Computed values

According to r2SCAN, Co2Pt2GeSi (P4mm, no. 99) has an avg. Im ε_inter for λ from 800 to 2500 nm of 30.
According to r2SCAN, Hf6CuBi2 (P-62m, no. 189) has an avg. Im ε_inter for λ from 800 to 2500 nm of 26.
According to r2SCAN, Ba2AgAl4Si3 (P-4m2, no. 115) has an avg. Im ε_inter for λ from 800 to 2500 nm of 31.
According to r2SCAN, Mg4SnBi (C2/c, no. 15) has an avg. Im ε_inter for λ from 800 to 2500 nm of 12.
At the r2SCAN level, Sc2Ga (P63/mmc) shows an avg. Im ε_inter for λ from 800 to 2500 nm of 23.
According to r2SCAN, Y4MgGa3 (P4/mmm, no. 123) has an avg. Im ε_inter for λ from 800 to 2500 nm of 24.
At the r2SCAN+rVV10 level, Ag3SiTe4 (I-42m, no. 121) shows an avg. Im ε_inter for λ from 800 to 2500 nm of 7.0.
According to r2SCAN, Ti2MnFePt2Ga2 (P-4m2, no. 115) has an avg. Im ε_inter for λ from 800 to 2500 nm of 31.